{"formula": "Zr2TiAs2", "sg": "P4/mbm", "xc": "r²SCAN", "average imaginary part of the interband relative permittivity (800–2500 nm)": 42}
{"formula": "Pb₃GeO₆", "sg": "No. 148", "case": "on the lattice of Pb3SnO6", "xc": "r²SCAN", "calculated direct gap Eg,dir [eV]": 0.947}
{"formula": "CaAl2SiO6", "sg": "Cc", "case": "Mg on Al's site, site 4a at 0.01 0.41 0.52, in the growth that favours it most", "xc": "r2SCAN with HSE06 band edges", "charge-state +1 formation energy (EF at the VB maximum) [eV]": 2.51, "charge-state 0 formation energy (EF at the VB maximum) [eV]": 1.84, "charge-state -1 formation energy (EF at the VB maximum) [eV]": 3.10}
{"formula": "VNi₁₄Al", "sg": "No. 123", "xc": "r²SCAN", "atomic volume [A^3/atom]": 10.7}